Formula & Space group & Method & Result \\
\hline
GaSnSr & No. 194 & PBEsol + SOC & highest phonon energy 24 meV \\
cubic SiGe(110) on top of monoclinic Sb2AsS2(20-1) & - & r²SCAN+rVV10 with HSE06 band edges & valence offset (film less substrate) -0.21 eV; conduction offset (film less substrate) 0.19 eV \\